First-principles data

defect chalcopyrite CdGa2S4 in I-4 / optB88-vdW / volume of the unit cell 321.2 Å³ / number of atoms in the cell 14